formula  method  remark  result
glassy (ZrO₂)₀.₆₄(SiO₂)₀.₃₆  r²SCAN+rVV10  a learned potential made the glass  Born effective charge averaged over O atoms -2.23 e; Born effective charge averaged over Si atoms 3.59 e; Born effective charge averaged over Zr atoms 4.94 e
glassy Al₀.₆Si₀.₂₅Sc₀.₁₅O₀.₆₅N₀.₆₅  r²SCAN+rVV10  a learned potential made the glass  Born effective charge averaged over Al atoms 2.73 e; Born effective charge averaged over N atoms -2.42 e; Born effective charge averaged over O atoms -2.10 e; Born effective charge averaged over Sc atoms 3.48 e; Born effective charge averaged over Si atoms 3.13 e